At the r2SCAN+rVV10 level, Ba4SbAs2 (space group I-42d) shows an E_form of -1.29 eV per atom.
According to r2SCAN, YNaS2 (space group R-3m) has an E_form of -2.15 eV per atom.
According to r2SCAN, ZrSrSe3 (space group Pnma) has an E_form of -1.89 eV per atom.
According to rev-vdW-DF2, β-SrCN2 (space group R-3m) has an E_form of -0.94 eV per atom. Measurements on SrCN2 (phase not stated) find a formation enthalpy of -72.5 kcal/mol (298 K).
At the r2SCAN level, OsZrP (space group Pnma) shows an E_form of -1.03 eV per atom.
According to PET-OMat-S (machine-learned potential), BiAuSr (space group I41md) has an E_form of -0.67 eV per atom.
At the r2SCAN+U+rVV10 level, CsCo2PdCl8 (space group R-3) shows an E_form of -1.07 eV per atom.
According to r2SCAN+rVV10, Ba2Tl2GeSe5 (space group P-1) has an E_form of -1.24 eV per atom.